DFT results

SrZn5 (F-43m) by DFT-r2SCAN -> Drude plasma energy (mean over directions) 6.706 eV, resistivity times mean free path, ρλ (mean over directions) 11.00 10⁻¹⁶ Ω m²